Y3Rh2Pt (space group P4/mmm) by r2SCAN meta-GGA → elastic constant C11 157 GPa, elastic constant C12 104 GPa, elastic constant C13 94.2 GPa, elastic constant C33 166 GPa, elastic constant C44 37.9 GPa, elastic constant C66 37.6 GPa